Computed values

* Cu2InAlSe4 (space group I-4): r2SCAN shifted to the HSE06 gap computed onset above band gap 0.03 eV, onset of direct absorption at 10 per μm 2.57 eV, direct absorption at 589 nm 5.7 per μm, efficiency of an ideal solar cell 0.5 μm thick by direct absorption 30.9 %
* K5AmO5 (space group C2/m): r2SCAN shifted to the HSE06 gap computed onset above band gap 0.84 eV, onset of direct absorption at 10 per μm 3.97 eV, direct absorption at 589 nm 0.00 per μm, efficiency of an ideal solar cell 0.5 μm thick by direct absorption 1.3 %
* copper gallium chromium oxide (CuGaCrO4) (space group P4122): r2SCAN+U shifted to the HSE06 gap computed onset above band gap 0.00 eV, onset of direct absorption at 10 per μm 2.44 eV, direct absorption at 589 nm 0.00 per μm, efficiency of an ideal solar cell 0.5 μm thick by direct absorption 15.1 %
* Ag2TeSe2S (space group Cmc21): r2SCAN+rVV10 shifted to the HSE06 gap computed onset above band gap 0.24 eV, onset of direct absorption at 10 per μm 2.42 eV, direct absorption at 589 nm 0.16 per μm, efficiency of an ideal solar cell 0.5 μm thick by direct absorption 16.9 %
* actinium manganese neptunium oxide (Ac2MnNpO8) (space group P-1): r2SCAN shifted to the HSE06 gap computed onset above band gap 0.04 eV, onset of direct absorption at 10 per μm 3.43 eV, direct absorption at 589 nm 0.00 per μm, efficiency of an ideal solar cell 0.5 μm thick by direct absorption 10.1 %
* Sr5Ca3Mn7TiO24 (space group Cm): r2SCAN+U shifted to the HSE06 gap computed onset above band gap 0.33 eV, onset of direct absorption at 10 per μm 2.54 eV, direct absorption at 589 nm 0.0089 per μm, efficiency of an ideal solar cell 0.5 μm thick by direct absorption 13.7 %
* Y6OsO12 (space group R-3): r2SCAN shifted to the HSE06 gap computed onset above band gap 0.01 eV, onset of direct absorption at 10 per μm 1.62 eV, direct absorption at 589 nm 0.012 per μm, efficiency of an ideal solar cell 0.5 μm thick by direct absorption 17.6 %
* potassium protactinium neptunium selenide (K2Pa2NpSe6) (space group C2/m): r2SCAN+rVV10 shifted to the HSE06 gap computed onset above band gap 0.06 eV, onset of direct absorption at 10 per μm 0.67 eV, direct absorption at 589 nm 10 per μm, efficiency of an ideal solar cell 0.5 μm thick by direct absorption 6.1 %